Crystal & Space group & Functional & Result \\
\hline
monoclinic Y$_{3}$Zn$_{2}$CdIn$_{6}$ & C2/m, no. 12 & PET-OMAD-S (machine-learned potential) & volume of the unit cell (Z = 2) 535.9 Å³; volume per atom 22.33 Å³ \\
rhombohedral Sc$_{4}$RuPd$_{2}$Zn & R$\bar{3}$m, no. 166 & GGA-PBEsol & volume of the unit cell (hexagonal axes) 411.8 Å³; number of formula units Z 3 \\